{"formula": "MgGaF5", "sg": "C2/c", "xc": "r2SCAN", "mean bond length between the Ga site and its 7 nearest neighbours [Å]": 2.053}